| crystal | symmetry | case | theory | result |
|---|---|---|---|---|
| AgSbO₃ | C2/m | T = 600 K | DFT (r2SCAN) | cubic-to-harmonic force ratio in percent at classical thermal displacements 21; percent 4-phonon contribution to τ⁻¹ of heat-carrying phonons 25; off-diagonal contribution to lattice thermal conductivity in percent 25 |
| Bi₂Sb₄O₈Se | P-1 | - | DFT (PBEsol) | average volume per atom 18.4 Å^3/atom |